Computed values

r2SCAN meta-GGA run on Na5Ba4SrMg5Ga5Se20 (I-4) finished: magnetic moment = 0.00 μB/formula unit
r2SCAN meta-GGA run on CuCrS2 (R3m) (remark: other calculations of this phase find no net moment) finished: magnetic moment per formula unit = 3.0 μB